1. Sr$_{2}$InGaS$_{5}$ in No. 36, mobile holes (h⁺): r2SCAN + spin-orbit coupling Seebeck coefficient S at T = 600 K and doping concentration 1e+18 cm⁻³ 726 μV/K, Seebeck coefficient S at T = 600 K and doping concentration 1e+19 cm⁻³ 528 μV/K, Seebeck coefficient S at T = 600 K and doping concentration 1e+20 cm⁻³ 333 μV/K, Seebeck coefficient S at T = 600 K and doping concentration 1e+21 cm⁻³ 162 μV/K
2. Sr$_{2}$SeI$_{2}$ in No. 164, on the lattice of Sr2TeI2: HSE06+D3(BJ) theoretical bandgap 3.9 eV
3. Ti$_{3}$SiC$_{2}$ on top of Si(110): r2SCAN meta-GGA γ$_{int}$ 0.89 J m-2
4. NbMnP2 in Pnma: r2SCAN meta-GGA worst-axis resistivity scaling figure of merit ρ$_{0}$ × λ 90.9 ×10⁻¹⁶ Ω m²
5. Pt$_{7}$In$_{3}$ in No. 12: r2SCAN meta-GGA density of states at the Fermi level with spin-orbit coupling 0.49 per eV per atom
6. Sr2CrTiO6 in C2/m: r2SCAN+U shifted to the HSE06 gap 589 nm absorption coefficient due to k-conserving transitions 2.3 per μm, theoretical maximum power conversion efficiency of a 0.5 μm thick solar cell from direct absorption 27.7 %
7. (311)-oriented alpha-polonium surface, 8.0 Å film: optPBE-vdW (remark: doubtful: it includes the strain energy of another functional's geometry) surface energy σ 0.3 J m-2
8. Rh$_{3}$Zn$_{2}$Sn in No. 123: r2SCAN meta-GGA density of states at the Fermi level with spin-orbit coupling 0.24 per eV per atom
9. CoSbO$_{2}$I in No. 11: r2SCAN+U+rVV10 shifted to the HSE06 gap zero-frequency electronic refractive index 2.29, high-frequency dielectric constant 5.25, optical constant n at 589 nm 2.43, optical birefringence (λ → ∞) 0.162, birefringence at 589 nm 0.213, direct optical absorption onset E$_{onset}$ at 1 μm⁻¹ 2.90 eV
10. CuGaSnSe$_{4}$ in No. 82: r2SCAN+rVV10 and r2SCAN average LO phonon energy 26 meV
11. a-Al$_{2}$MgO$_{4}$, O-site C: HSE06 hybrid DFT (remark: this method failed its lab check; a learned potential made the glass) standard deviation over sites of the 0/-2 transition level above the valence band edge 0.37 eV
12. BaN$_{2}$F in No. 59: r2SCAN meta-GGA ΔH$_{f}$ -1.8 eV/atom
13. Mg2GaAl in C2/m: r2SCAN meta-GGA ω$_{p}$ 8.21 eV, v$_{F}$,rms 11.6 ×10⁵ m/s, ρλ 8.93 ×10⁻¹⁶ Ω m², min. plasma freq. 7.63 eV, largest intraband plasma frequency 8.49 eV, ρλ product along the best axis 8.44 ×10⁻¹⁶ Ω m²
14. Y6CrIn2N3 in C2/m: DFT (PBEsol) D(E) averaged from about 0.4 eV below to about 0.4 eV above E$_{F}$ 0.609 states/eV per atom, spin polarization near E$_{F}$ 8.68 %, modulus of rigidity (Hill average) 41.84 GPa, Hill-averaged Young's modulus 107.3 GPa, ω$_{max}$(Γ) of the simulation cell 424.8 1/cm, largest local magnetic moment (spin contribution) 4.172 Bohr magnetons
15. RhSnSbO$_{6}$ in No. 102: HSE06 hybrid DFT high-frequency dielectric constant 4.80, index of refraction 2.19, refractive index anisotropy (Δn) 0.191, normal-incidence reflectivity from ε$_{∞}$ 0.139, electronic polarizability α$_{e}$ 13.8 Å³ per formula unit
16. MgSiAs$_{2}$(001) [I$\bar{4}$2d] grown on CrN(100) [Fm$\bar{3}$m]: r2SCAN+rVV10 work of separation per unit area 1.28 J m-2, d$_{min}$ (film–substrate) 1.99 angstrom, interfacial dipole energy 1.46 eV